Simulation summary

When VRh [No. 221] is calculated with LDA, the volume of the unit cell is 26.51 Å³ and the number of atoms in the cell is 2.
When TiSnTaSe6 [No. 156] is calculated with rVV10, the cell volume (9 atoms) is 217.8 Å³.
When SrCa2Ga2 [No. 127] is calculated with MACE-MPA-0 (machine-learned potential) (remark: doubtful: it relaxed to a cell whose proportions differ from the given one's by over 8%), the volume of the unit cell is 300.4 Å³ and the number of atoms in the cell is 10.
When PtTe2 [P-3m1] is calculated with PBE, the unit cell volume is 76.97 Å³ and the number of formula units Z is 1.
We ran SG4 on ZrNiSi [No. 189] and found that its unit cell volume (9 atoms) is 131.8 Å³.
When Li4Ge4AsP3 [No. 160] is calculated with PET-OMat-S (machine-learned potential), the cell volume V (hexagonal axes) is 688.0 Å³ and the number of formula units Z is 3.
When GdCoSn2 [No. 65] is calculated with PBEsol, the cell volume V is 344.3 Å³ and the number of formula units Z is 4.
We ran r2SCAN on wurtzite SiGe [No. 186] and found that its volume of the unit cell is 85.58 Å³, its number of formula units Z is 2 and its volume per atom is 21.39 Å³.
When Mg2GePBr3 [No. 123] is calculated with LDA, the volume of the conventional unit cell is 155.6 Å³ and the number of formula units Z is 1.
We ran r2SCAN on Rb10Au4S [No. 166] and found that its unit cell volume (hexagonal axes, Z = 3) is 2059 Å³.
We ran BEEF-vdW on Ti2VB2 [No. 127] and found that its unit cell volume (10 atoms) is 111.3 Å³.
We ran r2SCAN on Y2Cu5Bi [No. 63] and found that its unit cell volume (Z = 20) is 2990 Å³.